Simulation summary

According to DFT (PBEsol), Cl₆Cs₂Pb (Fm3̄m, cubic) ((001) plane strained biaxially by -2.4%) has a lowest optical phonon at the zone centre (negative if imaginary) of 38.85 cm⁻¹.